DFT results

Calculations on a Ge-site vacancy in GeIrSe [P2$_1$, #4] (2a site (0.15, 0, 0.13), most favorable growth conditions for the defect) with r2SCAN with HSE06 band edges (remark: further charges may be stable) yield a defect formation energy at the valence band maximum (q = +1) of 2.54 eV, a defect formation energy at the valence band maximum (q = 0) of 2.81 eV and a defect formation energy at the valence band maximum (q = -1) of 3.83 eV. Calculations on K₃Se₆Tb₂Tm [C2/m, #12] with r2SCAN+rVV10 yield a mean atomic volume of 28.3 Å³ per atom.